First-principles data

Q: What does r²SCAN+rVV10 give for Ba₃Al₂P₄ in Pnma?
A: The Bader volume averaged over Ba sites is 27.7 Å^3, the Bader volume averaged over Al sites is 6.5 Å^3 and the Bader volume averaged over P sites is 36.7 Å^3.

Q: What does DFT-r2SCAN give for YAu2Si in Pnma?
A: The mean atomic volume is 19.0 Å3/atom.

Task: estimate the DFT-r2SCAN result for La₂Pt₄AgAl₃ in P-4m2.
Answer: absorption cross section per unit volume of a small sphere in water from 400 to 700 nm 21 μm²/μm³ and absorption cross section per unit volume of a small sphere in water from 700 to 1350 nm 5.7 μm²/μm³

Q: What does r²SCAN+rVV10 with HSE06 band edges give for a Ti dopant on a Ta site in Rb₂CuTaSe₄ in Fddd (in the growth that favours it most) (remark: further charges may be stable)?
A: The formation energy at the VBM for charge state 0 is 0.48 eV and the formation energy at the VBM for charge state -1 is 1.45 eV.

Q: What does DFT-r2SCAN give for CdSnAs₂ in Amm2?
A: The calculated E_g is 0.00 eV.
Experiment gives CdSnAs2 (chalcopyrite, I-42d) a band gap of 0.26 eV (298 K).

Task: estimate the r²SCAN+rVV10 result for Rb2Ce2MnSe6 in C2/m.
Answer: electron density-of-states effective mass 18 mₑ, conduction-band effective DOS at room temperature 1.9e+21 per cm³, energy separation to the next conduction band of the same spin 0.00 eV, opposite-spin CB edge relative to the overall CB minimum 0.11 eV, effective mass of holes 17 mₑ and m*_DOS,h 11 mₑ

Task: estimate the r²SCAN+rVV10 result for PtHI in Ama2.
Answer: convex hull distance ΔE_hull 13 meV/atom, E_coh 3.39 eV/atom, crystallographic density D_x 8.38 g/cm^3 and formation energy E_f calculated with spin–orbit coupling (SOC) -0.049 eV/atom

Q: What does DFT-HSE06 give for W at an interstitial site in C-type Dy₂O₃ (remark: further charges may be stable)?
A: The no-phonon line energy for hole trapping by the defect in charge state +2 is 3.16 eV, the Franck–Condon relaxation energy on hole trapping by the +2 charge state is 0.95 eV, the ⟨ħω⟩ (h⁺ capture, initial q = +2) is 57 meV, the lower-bound estimate of the Huang–Rhys parameter S for hole trapping in charge state +2 is 16.7, the classical activation barrier to radiationless hole capture at a centre of charge +2 is 1.28 eV and the peak emission energy E_em for hole capture at charge +2 (if radiative) is 2.21 eV.